DFT results

Calculations on CaPtO3 (Cmcm) with HSE06 hybrid DFT yield a theoretical band gap of 3.02 eV.

Calculations on MgSn2O3 (C2/m) (-3% biaxial strain in the (001) plane, other dimensions held) with HSE06+D3 yield a theoretical band gap of 2.09 eV.

Calculations on CsRbGeBr4 (No. 107) with HSE06 hybrid DFT yield a theoretical band gap of 1.81 eV.

Calculations on Ga2O3 (R3m) with SCAN+rVV10 yield a theoretical band gap of 2.58 eV. In the lab, Ga2O3 (C2/m) shows a band gap of 4.9 eV (bulk).

With HSE06 hybrid DFT, we obtain for Pt2Au3 (10-11) (No. 166) (d_slab = 7.3 Å) a theoretical band gap of 0.00 eV.

With DFT (PBEsol), we obtain for Ti2RuRh5 (No. 139) a theoretical band gap of 0.00 eV.

Calculations on AgCuHgSnTe4 (No. 82) (+1.5% axial strain in the [100] direction) with PBEsol0 (remark: doubtful: the run may have ended in a false, metastable or unconverged electronic or spin state) yield a theoretical band gap of 0.20 eV.

Calculations on HfCrZn11 (No. 12) with r2SCAN meta-GGA yield a theoretical band gap of 0.00 eV.